crystal; symmetry; case; theory; remark; result
Hf₅O₉S; P2₁/c; -; r²SCAN; -; "mass per unit volume 9.70 g/cm^3; signed distance to the hull of all other phases (positive above) 38 meV atom⁻¹; cohesion energy 7.59 eV atom⁻¹"
KEu₂F₈; C2/m; -; r²SCAN; -; "PDOS(EF) of europium 5d orbitals per eV per atom of Eu 0.008; PDOS(EF) of europium 4f orbitals per eV per atom of Eu 3.27; PDOS(EF) of fluorine 2p orbitals per eV per atom of F 0.29"
Al₂CS; I4̄2d; sulfur-on-carbon antisite (SC); r2SCAN with HSE06 band edges; further charges may be stable; "(+1/+2) defect level above the top of the valence band 2.34 eV; (+1/+2) defect level below the bottom of the conduction band 0.18 eV; (0/+1) defect level above the top of the valence band 2.48 eV; (0/+1) defect level below the bottom of the conduction band 0.05 eV"
pyrochlore lutetium stannate; -; tin-on-lutetium antisite (SnLu), in the growth limit that most favours this defect; r2SCAN with HSE06 band edges; -; "formation energy (charge +1, Fermi level at VBM) -1.37 eV; formation energy (charge 0, Fermi level at VBM) 1.78 eV; formation energy (charge -1, Fermi level at VBM) 4.59 eV"